MACE-MPA-0 (machine-learned potential) gives LaRh3B (space group Pm-3m) a unit cell volume of 78.45 Å³, a number of atoms in the cell of 5 and a volume per atom of 15.69 Å³.

DFT-PBEsol predicts that Zn2SiO4 (space group I-42d) has a unit cell volume (Z = 4) of 318.4 Å³.

DFT-r2SCAN predicts that In4TeSe2S (space group Cm) has a volume of the unit cell of 466.1 Å³ and a number of atoms in the cell of 16.

DFT-PBEsol gives HgTe (space group F-43m) a volume of the unit cell (8 atoms) of 277.0 Å³.

DFT-PBEsol gives HfZrN2 (space group Pmma) a cell volume of 92.54 Å³ and a number of atoms in the cell of 8.

r²SCAN+rVV10 predicts that Sn6SiO8 (space group F-43m) has a unit cell volume (60 atoms) of 1087 Å³.

PET-OMat-S (machine-learned potential) predicts that sodium zinc manganese chloride (Na2ZnMnCl6) (space group R3) has a conventional cell volume (hexagonal axes) of 685.5 Å³ and a number of formula units Z of 3.

DFT-PBEsol gives Mn7Co (space group R-3m) a conventional cell volume (hexagonal axes) of 260.3 Å³, a number of atoms in the cell of 24 and a volume per atom of 10.85 Å³.

DFT-PBEsol gives InLi2AsS4 (space group I-42m) a unit cell volume (16 atoms) of 330.3 Å³ and a volume per atom of 20.64 Å³.

r²SCAN-L gives BaSbO3 (space group R-3) a cell volume V (hexagonal axes, Z = 6) of 458.4 Å³ and a volume per atom of 15.28 Å³.

r²SCAN+U gives rubidium actinium neptunium oxide (Rb3AcNp2O9) (space group P-3m1) a unit cell volume (Z = 1) of 259.5 Å³.

SCAN predicts that In2CS (space group P-4m2) has a unit cell volume of 82.29 Å³ and a number of atoms in the cell of 4.

SevenNet-l3i5 (machine-learned potential) predicts that NaLiB2O4 (space group Pc) has a unit cell volume of 179.9 Å³ and a number of formula units Z of 2.

SevenNet-l3i5 (machine-learned potential) predicts that ScMnRh2 intermetallic (space group Fm-3m) has a volume of the conventional unit cell (16 atoms) of 248.4 Å³ and a volume per atom of 15.53 Å³.

DFT-PBEsol gives titanium chromium carbide (TiCrC2) (space group R-3m) a cell volume V (hexagonal axes, Z = 3) of 107.2 Å³.

PET-OMat-S (machine-learned potential) gives RuNiGaAl (space group Pmmm) a conventional cell volume (Z = 1) of 51.84 Å³.